First-principles data

Q: What does r2SCAN+rVV10 with HSE06 band edges give for Ba replacing Rb in Rb2K2OI2 (I4/mmm) (remark: further charges may be stable)?
A: The transition level above valence band (+1/0) is 2.03 eV.

Task: estimate the r2SCAN result for Ti2V2Mo3 (R-3m).
Answer: elastic constant (C11) 268 GPa, elastic constant (C12) 141 GPa, elastic constant (C13) 141 GPa, elastic constant (C33) 222 GPa, elastic constant (C44) 80.5 GPa and elastic constant (C14) -12.8 GPa

Task: estimate the PET-OMat-S (machine-learned potential) result for CdMg3O4 (R-3m).
Answer: lowest optical phonon at the zone centre (negative if imaginary) 104.8 cm⁻¹

Task: estimate the HSE06 result for a vacant Ti site in pseudobrookite-type MgTi2O5 (remark: further charges may be stable).
Answer: transition level above valence band (-1/-2) 2.36 eV, transition level below conduction band (-1/-2) 2.13 eV, transition level above valence band (-2/-4) 2.76 eV and transition level below conduction band (-2/-4) 1.72 eV

Q: What does r2SCAN shifted to the HSE06 gap give for AgInS2 (R-3m)?
A: The computed onset above band gap is 0.05 eV, the onset of direct absorption at 10 per μm is 3.26 eV, the direct absorption at 589 nm is 1.8 per μm and the efficiency of an ideal solar cell 0.5 μm thick by direct absorption is 24.8 %.

Q: What does HSE06 give for CdGeN2 (P41212) (carriers: holes)?
A: The density-of-states mass of the holes in HSE06 is 1.81 mₑ and the assured density-of-states mass of the holes in HSE06 is 1.81 mₑ.

Q: What does r2SCAN give for LaZrF7 (P21) (remark: signs depend on the cell's orientation)?
A: The piezoelectric stress coefficient (e14) is 0.03 C/m², the piezoelectric stress coefficient (e16) is -0.17 C/m², the piezoelectric stress coefficient (e21) is -0.12 C/m², the piezoelectric stress coefficient (e22) is -0.22 C/m², the piezoelectric stress coefficient (e23) is -0.08 C/m² and the piezoelectric stress coefficient (e25) is 0.01 C/m².

Task: estimate the AFQMC on cohesion (with the RPA's size correction) result for rock salt LiI.
Answer: cohesive energy by AFQMC 2.94 eV per atom and share of the cohesive energy that comes from correlation 31 %
In the lab, LiI (Fm-3m) shows a cohesive energy of 544 kJ/mol (sum over several changes of state).